DFT results

When BiCdSbSn in I2$_1$2$_1$2$_1$ is calculated with PET-OMAD-S (machine-learned potential), the cell volume (16 atoms) is 570.3 Å³.
When Ba3C in Cmme is calculated with r2SCAN, the cell volume (16 atoms) is 665.6 Å³.
We ran PBEsol on ClO$_3$RbU in P2$_1$/m and found that its cell volume is 248.7 Å³ and its number of formula units Z is 2.
When S$_6$Sn$_3$Zr in Pm is calculated with r2SCAN+rVV10, the cell volume (10 atoms) is 252.5 Å³.
When BiFeO$_3$ in R$\bar{3}$ is calculated with r2SCAN+U, the cell volume (hexagonal axes) is 468.3 Å³ and the number of formula units Z is 6.
When PbSe in Cmcm is calculated with LDA, the cell volume (8 atoms) is 212.6 Å³ and the volume per atom is 26.58 Å³.
We ran r2SCAN on GePt$_3$Si$_4$Y$_2$ in P$\bar{4}$m2 and found that its cell volume is 174.1 Å³ and its number of formula units Z is 1.
We ran PBEsol on La2OSeS in Pmn21 and found that its cell volume is 466.3 Å³ and its number of formula units Z is 4.
When Cu$_2$O$_2$S$_2$Sr$_2$Zn in I4/mmm is calculated with r2SCAN+rVV10, the cell volume (Z = 2) is 279.0 Å³.
We ran PET-OMAD-S (machine-learned potential) on GaInN$_3$Sc in Cm and found that its cell volume (24 atoms) is 326.8 Å³.
When InB3P3As in P3m1 is calculated with HISS, the cell volume is 121.5 Å³ and the number of atoms in the cell is 8.
When FeHgZr$_2$ in P4/mmm is calculated with HSE06 (remark: doubtful: it relaxed to a cell whose proportions differ from the given one's by over 8%), the cell volume (Z = 1) is 78.41 Å³.